PET-OMAD-S (machine-learned potential) predicts that orthorhombic CuSe₂ has a conventional cell volume (Z = 2) of 112.8 Å³ and a volume per atom of 18.81 Å³. r²SCAN+rVV10 gives Mn3Si2Te6 (P-31c) a unit cell volume (22 atoms) of 601.7 Å³ and a volume per atom of 27.35 Å³. DFT-LDA predicts that Mg₃Te₂Se (Immm) has a cell volume V of 287.4 Å³ and a number of formula units Z of 2. HSEsol predicts that sulvanite VCu₃S₄ has a volume of the conventional unit cell (Z = 1) of 155.0 Å³. GGA-PBE gives ZrTiBa₂O₆ (P4/mmm) a unit cell volume of 140.9 Å³ and a number of formula units Z of 1. PBE+D3 predicts that orthorhombic BeSiN2 (Pna21) has a unit cell volume (Z = 4) of 132.5 Å³ and a volume per atom of 8.280 Å³. GAM gives SnGeSi₄ (I4̄m2) a volume of the conventional unit cell (12 atoms) of 276.2 Å³. r²SCAN predicts that Fe₃Th₂B₆ (Cmmm) has a cell volume of 254.8 Å³, a number of atoms in the cell of 22 and a volume per atom of 11.58 Å³. r²SCAN predicts that CsLi4Au (I4/mcm) has a conventional cell volume of 742.3 Å³ and a number of atoms in the cell of 24. vdW-DF-cx predicts that BiTlTe₂ (R3̄m) has a cell volume V (hexagonal axes) of 409.9 Å³ and a number of atoms in the cell of 12. r²SCAN predicts that Ag₈Sc (I4/mmm) has a volume of the unit cell of 318.8 Å³, a number of formula units Z of 2 and a volume per atom of 17.71 Å³. rVV10 gives HfVS₄ (C2/m) a unit cell volume (12 atoms) of 244.3 Å³.